Simulation summary

AuCoRh<sub>2</sub> (I-4m2, tetragonal) by PBEsol+SOC (remark: another spin order may be lower) -> total spin moment per formula unit 3.17 μB
Li<sub>4</sub>O<sub>6</sub>SnV (C2, monoclinic) by r2SCAN+U -> total magnetic moment 1.00 μB per formula unit
delafossite CuScO2 (R-3m) by r2SCAN -> net moment 0.00 μB per formula unit
AgBr<sub>6</sub>Cs<sub>2</sub>Cu (C2/m, monoclinic) by HSEsol -> magnetic moment 0.00 μB per formula unit
Co3PtN (Pm-3m) by PBEsol+SOC -> magnetic moment 4.94 μB/formula unit
KSbO3-type Ir<sub>3</sub>La<sub>3</sub>O<sub>11</sub> by r2SCAN (remark: the magnetic order is undecided) -> total spin moment 0.5 μB per formula unit
PtSn2Te (P-3m1) by r2SCAN+rVV10 -> magnetic moment 0.00 μB per formula unit
EuIr<sub>2</sub>Si<sub>2</sub> (I4/mmm, tetragonal) by r2SCANh (remark: in its own antiferromagnetic order) -> magnetic moment per formula unit 0.00 μB
Co3In3P4 (P21/m) by r2SCAN+rVV10 (remark: the magnetic order is undecided) -> total spin moment per formula unit 0.00 μB
CoO<sub>6</sub>PbRu (P312, trigonal) by v2-sregTM -> net magnetic moment 1.13 μB/formula unit
MnCuCoNi5 (Pmmm) by PBEsol (remark: another spin order may be lower) -> net magnetic moment per formula unit 6.91 μB
Ga<sub>2</sub>Ru<sub>3</sub>W (P4/nmm, tetragonal) by r2SCAN -> net magnetic moment per formula unit 0.00 μB
NbSeTa (P4/nmm, tetragonal) by optB86b-vdW -> total spin moment per formula unit 0.00 μB
Mo<sub>2</sub>Si<sub>2</sub>Zn (P4/mbm, tetragonal) by r2SCAN -> total spin moment 0.00 μB per formula unit
Co<sub>2</sub>KSe<sub>3</sub> (P2<sub>1</sub>/m, monoclinic) by r2SCAN -> total spin moment 0.00 μB/formula unit
CoSmSn (P4/nmm, tetragonal) by r2SCAN (remark: another spin order may be lower) -> net magnetic moment per formula unit 7.17 μB
V3O7 (I212121) by r2SCAN+U -> total spin moment 0.00 μB per formula unit
CaMgCu4 (F-43m) by revTPSS -> magnetic moment 0.00 μB per formula unit
FO<sub>3</sub>ScSn<sub>2</sub> (Cm, monoclinic) by r2SCAN -> total magnetic moment per formula unit 0.00 μB
La2Cr2In (Pbam) by PBE -> total spin moment 0.00 μB per formula unit
GaNa<sub>3</sub>O<sub>3</sub> (C2/m, monoclinic) by r2SCAN -> net magnetic moment 0.00 μB per formula unit
F<sub>6</sub>Ni<sub>2</sub>Pd (P4<sub>2</sub>/mnm, tetragonal) by r2SCAN+U -> net moment 0.00 μB per formula unit
AgBa<sub>6</sub>In (I4/mmm, tetragonal) by r2SCAN -> magnetic moment 0.00 μB/formula unit
lutetium borate (P2<sub>1</sub>, monoclinic) by r2SCANh -> net moment 0.00 μB/formula unit